Crystal; Method; Remark; Result
P21/c MoO2(010) on Fm-3m NaBr(100); r2SCAN+rVV10; this method failed a lab check: work of separation; interfacial work of separation 0.386 J/m^2
OsSi(110)/GaAs(110) stack; r2SCAN+rVV10; -; "interfacial work of separation 1.88 J/m^2; closest atomic contact across the interface 2.27 angstrom; interface dipole 0.794 eV"
Na2S(111)/BaS3(101) stack; r2SCAN+rVV10; -; "interfacial work of separation 0.387 J/m^2; closest atomic contact across the interface 2.83 angstrom; interface dipole -0.522 eV"
Sn(110)/Y2SiO5(11-1) stack, fit 2; r2SCAN+rVV10; this method failed a lab check: work of separation; interfacial work of separation 0.773 J/m^2